First-principles data

Q: What does r2SCAN give for RhIr4 [R-3m, #166]?
A: The absorption cross section per unit volume of a small sphere in water from 400 to 700 nm is 6.7 μm²/μm³ and the absorption cross section per unit volume of a small sphere in water from 700 to 1350 nm is 1.8 μm²/μm³.

Task: estimate the r2SCAN result for Hf2NbAg [P4/mmm].
Answer: absorption cross section per unit volume of a small sphere in water from 400 to 700 nm 17 μm²/μm³ and absorption cross section per unit volume of a small sphere in water from 700 to 1350 nm 5.2 μm²/μm³

Task: estimate the r2SCAN result for Ta6Rh5Pd [Immm, #71].
Answer: absorption cross section per unit volume of a small sphere in water from 400 to 700 nm 12 μm²/μm³ and absorption cross section per unit volume of a small sphere in water from 700 to 1350 nm 5.5 μm²/μm³

Task: estimate the r2SCAN+rVV10 result for Eu4Sb2O [I4/mmm, #139].
Answer: absorption cross section per unit volume of a small sphere in water from 400 to 700 nm 10 μm²/μm³ and absorption cross section per unit volume of a small sphere in water from 700 to 1350 nm 7.0 μm²/μm³